Calculated properties

r2SCAN+rVV10 with HSE06 band edges predicts that P-3m1 MgAl2C2(0001) on Pnma SrY2O4(100) has a valence band offset of MgAl2C2 with respect to SrY2O4 of 2.21 eV and a conduction band offset of MgAl2C2 with respect to SrY2O4 of -0.56 eV.
mTASK predicts that Sc2In2P3F3 (C2, No. 5) has a median of the optical transition energies of 4.754 eV.
r²SCAN predicts that TaWRh6 (P4/mmm, No. 123) (remark: metallic, and in good metals electrons carry most of the heat) has a B/G of 1.75, a longitudinal speed of sound of 6.08 km/s, a transverse elastic wave velocity v_t of 3.46 km/s, a Debye sound velocity v_D of 3.85 km/s, a Debye temperature θ_D of 472 K and a theoretical minimum κ_L of 1.2 W m-1 K-1.
r2SCAN+rVV10 gives Y4GeTe2S (P2/m, No. 10) (remark: metallic, and in good metals electrons carry most of the heat) a B/G of 1.56, a longitudinal speed of sound of 4.89 km/s, a transverse elastic wave velocity v_t of 2.87 km/s, a Debye sound velocity v_D of 3.18 km/s, a Debye temperature θ_D of 320 K and a theoretical minimum κ_L of 0.67 W m-1 K-1.